formula & symmetry & functional & result \\
\hline
triclinic Ag15Cd8GaGe8S32 & P1 & r2SCANh & conventional cell volume 1478 Å³; number of formula units Z 1 \\
rhombohedral ScNaF4 & R-3m & PET-MAD-S 1.6 (machine-learned potential) & conventional cell volume (hexagonal axes) 216.6 Å³; number of atoms in the cell 18 \\
monoclinic Cu6HfTaTe7I & Cm & r2SCAN+rVV10 & conventional cell volume (32 atoms) 842.2 Å³ \\
tetragonal dichromium carbide & I4/mcm & DFT-PBEsol & conventional cell volume 104.6 Å³; number of atoms in the cell 12 \\
tetragonal Fe2Ni10AsP & I4/mmm & DFT-PBEsol & conventional cell volume 318.2 Å³; number of formula units Z 2; volume per atom 11.37 Å³ \\
tetragonal Ba2HfCrO6 & P4/mmm & DFT-PBE & conventional cell volume 136.7 Å³; number of atoms in the cell 10 \\
rhombohedral SbSiTe3 & R-3 & DFT-HSE06 & conventional cell volume (hexagonal axes, 30 atoms) 1046 Å³; volume per atom 34.88 Å³ \\
hexagonal MgCuP & P-62m & DFT (LDA) & conventional cell volume (9 atoms) 128.4 Å³ \\
tetragonal WPd2Ag & P4/mmm & DFT-r2SCAN & conventional cell volume (4 atoms) 62.11 Å³ \\
monoclinic B2Al2PAs3 & Cm & M06-SX & conventional cell volume 276.3 Å³; number of atoms in the cell 16 \\
NaAgInGaTe4 & I-4 & DFT-PBEsol & conventional cell volume (16 atoms) 530.4 Å³; volume per atom 33.15 Å³ \\
hexagonal CsGdO2 & P63/mmc & DFT-PBEsol & conventional cell volume (Z = 2) 148.0 Å³ \\
fluorite-type SrCl2 & Fm-3m & DFT-PBEsol & conventional cell volume (Z = 4) 330.5 Å³ \\
rhombohedral LiAl2B2 & R-3m & DFT-PBE & conventional cell volume (hexagonal axes, Z = 12) 732.0 Å³ \\
InBNAs & Amm2 & optB88-vdW & conventional cell volume 159.7 Å³; number of formula units Z 2 \\
orthorhombic chromium monoboride & - & DFT-HSE06 & conventional cell volume (8 atoms) 64.38 Å³; volume per atom 8.048 Å³ \\
beta-cristobalite-type germanium(IV) oxide & I-42d & rev-vdW-DF2 & conventional cell volume (12 atoms) 191.1 Å³; volume per atom 15.92 Å³ \\
trigonal WTa3Se4Te4 & P3m1 & r2SCAN+rVV10 & conventional cell volume (Z = 1) 290.9 Å³ \\
Sn4SO7 & R3 & DFT-PBEsol & conventional cell volume (hexagonal axes, 36 atoms) 436.3 Å³; volume per atom 12.12 Å³ \\
tetragonal Ca4GeS5 & I4 & DFT-r2SCAN & conventional cell volume 458.0 Å³; number of formula units Z 2 \\
monoclinic CoAu2Te5 & P2/m & r2SCAN+rVV10 & conventional cell volume (Z = 2) 431.7 Å³ \\
orthorhombic LiMnVO4 & Imma & r2SCAN+U & conventional cell volume 295.1 Å³; number of formula units Z 4; volume per atom 10.54 Å³ \\
monoclinic Cd4SeTe3 & Cm & SevenNet-l3i5 (machine-learned potential) & conventional cell volume (16 atoms) 557.6 Å³ \\
Ag2InAlTe4 & I-4 & r2SCAN+rVV10 & conventional cell volume 509.0 Å³; number of atoms in the cell 16; volume per atom 31.81 Å³ \\
cubic Pd3In & Pm-3m & DFT-r2SCAN & conventional cell volume 63.96 Å³; number of atoms in the cell 4; volume per atom 15.99 Å³ \\
cubic TiLi2Al & Fm-3m & DFT-PBEsol & conventional cell volume (Z = 4) 231.6 Å³ \\
monoclinic InSb2Se4Br & C2/m & MACE-MPA-0+D3(BJ) (machine-learned potential) & conventional cell volume (Z = 4) 880.2 Å³ \\
Cu2MnCl4 & I-4 & DFT-r2SCAN & conventional cell volume 309.7 Å³; number of formula units Z 2 \\
monoclinic GeSi2N4 & P21/m & DFT-PBE & conventional cell volume 159.6 Å³; number of atoms in the cell 14; volume per atom 11.40 Å³ \\
trigonal Sn5Ge4Si3 & P3m1 & DFT-r2SCAN & conventional cell volume 323.3 Å³; number of atoms in the cell 12; volume per atom 26.94 Å³ \\
trigonal BiGeTe3 & P-31m & r2SCAN+D4 & conventional cell volume 344.9 Å³; number of atoms in the cell 10; volume per atom 34.49 Å³ \\
orthorhombic tungsten(VI) sulfide & Imma & GFN1-xTB (tight binding) & conventional cell volume (Z = 4) 310.3 Å³; volume per atom 19.39 Å³ \\